Calculated properties

r²SCAN predicts that Y₃As₂Te [#164] has a net magnetic moment of 0.00 μB per formula unit. PBE0 gives Co₃Lu [#166] a net magnetic moment of 4.66 μB per formula unit. PBE predicts that CuMgGe [#129] has a net magnetic moment of 0.00 μB per formula unit. r²SCAN gives Pd₄Ca₃As₄ [#47] a net magnetic moment of 0.00 μB per formula unit.